At the r²SCAN level, Au1 Pd6 Sb1 in P4/mmm shows an ε″ (interband, 3 eV) of 12 and an ε″ (interband, 5 eV) of 5.5. According to HSE06, Ca1 La2 N1 Sn1 in P4/mmm has a softest optical mode frequency at q = 0 (negative if unstable) of 88.63 cm^-1. According to r²SCAN, L10 PdPt has a principal EFG component Vzz at the Pd site of 1.48 ×10²¹ V/m², a palladium electric field gradient (EFG) asymmetry parameter of 0.00, a modulus of the palladium nuclear quadrupole coupling e²Qq/h of 23.6 MHz and a Pd NQR frequency ν_NQR (highest line) of 7.08 MHz. At the r²SCAN level, gamma-SnF2 in P41212 shows a peak center of the strongest Raman line of 372 cm^-1, an integrated intensity of the strongest Raman line as a percentage of the total of 28, a Raman efficiency of the strongest peak of 93 ×10⁻⁹ per cm per sr, a Raman efficiency summed over all modes of 330 ×10⁻⁹ per cm per sr and an isotropic average of the electronic dielectric tensor of 3.23. At the HSE06 level, the (10-10) surface of PbSnS2 in P-3m1 (11.9 Å film) (remark: doubtful: it includes the strain energy of another functional's geometry) shows a surface energy σ of 0.15 J/m². According to r²SCAN, Ag1 O12 Pu3 Tl2 in C2/m has an effective mass of holes at an angle of 18° to [10−1] of 2.4 m_0, an effective mass of holes at an angle of 14° to [101] of 6.6 m_0 and a hole eff. mass (b direction) of 7.6 m_0. At the r²SCAN level, Ba2 In1 Pd3 in R-3m shows a modulus of the palladium nuclear quadrupole coupling e²Qq/h of 131 MHz, a Pd NQR frequency ν_NQR (highest line) of 38.0 MHz, a principal EFG component Vzz at the In site of -4.31 ×10²¹ V/m², an indium electric field gradient (EFG) asymmetry parameter of 0.00, a modulus of the indium nuclear quadrupole coupling e²Qq/h of 80.5 MHz and an In NQR frequency ν_NQR (highest line) of 13.4 MHz. According to r²SCAN shifted to the HSE06 gap+SOC, Bi2 K8 Se1 in Immm has a long-wavelength index of refraction of 2.68, an electronic contribution to the dielectric constant of 7.17, a real refractive index (589 nm) of 2.79, a long-wavelength birefringence of 0.029, a birefringence value (Δn) at λ = 589 nm of 0.213 and a direct absorption onset at α = 1 μm⁻¹ of 0.59 eV. According to rSCAN, RbHI2 in I4/mcm has a heat of formation of -0.99 eV/atom. At the PBEsol+DMFT level, Pd3 V1 in Pm-3m (+2.25% axial strain along [111] at fixed cross-section) (remark: not the ground state) shows a long-time d-shell moment in the paramagnet (maximum over sites) of 1.794 μ_B, a maximum instantaneous local moment of a d shell of 2.481 μ_B and a quasiparticle mass enhancement 1/Z of 2.658. At the LDA level, ordered Mg0.5Hg0.5O in R-3m shows an electron effective mass m* of 0.42 m_0. According to r²SCAN+rVV10, C2H8B2F6LiNO in Cmcm has a principal EFG component Vzz at the Li site of -0.122 ×10²¹ V/m², a lithium electric field gradient (EFG) asymmetry parameter of 0.50, a modulus of the lithium nuclear quadrupole coupling e²Qq/h of 0.118 MHz, a Li NQR frequency ν_NQR (highest line) of 0.062 MHz, a principal EFG component Vzz at the B site of -0.43 ×10²¹ V/m² and a boron electric field gradient (EFG) asymmetry parameter of 0.15.